Task: estimate the r²SCAN result for LaAlMoO6 [P312].
Answer: number of electrons in occupied 5d states per La atom 1.0, centroid of the occupied La 5d PDOS (E_VBM = 0) -2.58 eV, number of electrons in occupied 4f states per La atom 0.2, centroid of the occupied La 4f PDOS (E_VBM = 0) -1.41 eV, number of electrons in occupied 3p states per Al atom 0.6 and centroid of the occupied Al 3p PDOS (E_VBM = 0) -3.52 eV

Task: estimate the r2SCAN+rVV10 and r2SCAN result for ZnIn2Te3Se [P1].
Answer: electron Fröhlich parameter αe 0.304, binding energy of the electron polaron 6.6 meV, e⁻ polaron eff. mass 0.14 m_e, hole–LO-phonon Fröhlich coupling αh 0.560, h⁺ polaron binding energy 12 meV and mean LO phonon frequency ωLO 22 meV

Q: What does r²SCAN give for ZrTi5Ni6 [Cmmm]?
A: The DOS at the Fermi level is 0.72 per eV per atom.

Q: What does PBEsol on HSE06 bands+SOC give for holes in MgTe [F-43m]?
A: The drift mobility μd at room temperature is 36 cm²/Vs, the weighted mobility (T = 300 K) is 64 cm²/Vs, the diffusivity at room temperature is 0.93 cm²/s, the transport relaxation time τ at room temperature is 19 fs, the percentage of resistivity due to acoustic-phonon scattering, rounded to the nearest 5 percent is 15 and the conductivity effective mass at room temperature is 0.93 m_e.

Task: estimate the GGA-PBEsol result for YMn3Al3GaO12 [R-3] (remark: not the ground state).
Answer: Poisson's ratio (Hill) 0.261, longitudinal sound speed in the polycrystalline material 8.576 km s⁻¹, vt (polycrystal) 4.876 km s⁻¹ and Debye characteristic temperature from elastic data 765.8 K

Q: What does HSE give for the Si–Ga complex (Si_C–Ga_Si) in 4H-SiC (remark: Ga_Si–Si_C(+5) can rearrange into a lower defect; Ga_Si–Si_C(+5) may not be converged; Ga_Si–Si_C can rearrange into a lower defect)?
A: The binding energy Eb (positive = bound) for Fermi energy at the valence band edge is 1.43 eV.

Q: What does HSE give for γs-Li2FeSiO4?
A: The magnitude of the largest Fe magnetic moment within atomic spheres is 3.33 Bohr magnetons.

Task: estimate the r2SCAN+rVV10 result for Pm-3m TaIr3(100) on Fm-3m LaS(100).
Answer: W_sep 2.63 J/m2, shortest interfacial contact distance 2.70 Å and ΔΦ (TaIr3 relative to LaS) 2.97 eV

Q: What does r2SCAN+rVV10 with HSE06 band edges give for monoclinic Al2O3(100) covered by Na(110) (remark: this method failed a lab check: a barrier's change between two metals on one substrate)?
A: The Schottky barrier Φn is 1.03 eV and the Schottky barrier Φp is 5.61 eV.

Task: estimate the GGA-PBEsol result for Sn2BiSbS5 [Cm].
Answer: volume per atom 25.3 Å³/atom

Q: What does PET-OMat-S (machine-learned potential) give for Bi5As4Te [Immm]?
A: The E_form is 0.01 eV atom⁻¹.

Task: estimate the r2SCAN+U result for SrLaFeRuO6 [Pc].
Answer: convex hull distance ΔE_hull 8 meV per atom and density ρ 6.52 g cm⁻³

Task: estimate the r2SCAN+rVV10 result for Zn3In2Te6 [R3].
Answer: principal EFG component Vzz at the Zn site -3.47 ×10²¹ V/m², zinc electric field gradient (EFG) asymmetry parameter 0.47, absolute value of the nuclear quadrupole coupling constant of zinc 10.2 MHz and highest-frequency Zn NQR line 2.95 MHz

Task: estimate the r2SCAN+rVV10 with HSE06 band edges result for a Sn-for-In substitution (Sn_In) in In2GeSe [I-42d].
Answer: trap level Et − Ev (0/+) 0.48 eV and trap depth Ec − Et (0/+) 0.00 eV

Task: estimate the r2SCAN with HSE06's shift result for amorphous Si95Y5 oxynitride with 37% N (remark: a learned potential made the glass).
Answer: calculated Tauc gap 5.13 eV and RI at 633 nm 1.733

Task: estimate the r²SCAN result for NdTm3S6 [P21/m].
Answer: average phonon frequency of the Nd atoms 112 cm^-1, average phonon frequency of the Tm atoms 106 cm^-1 and average phonon frequency of the S atoms 240 cm^-1